Q: What does r2SCAN+rVV10 give for tetragonal ZnSnAs2(110) covered by tetragonal ZnSnP2(110) (remark: not checked against measurements)?
A: The band offset VBM(film) − VBM(substrate) is -0.39 eV and the band offset CBM(film) − CBM(substrate) is 0.63 eV.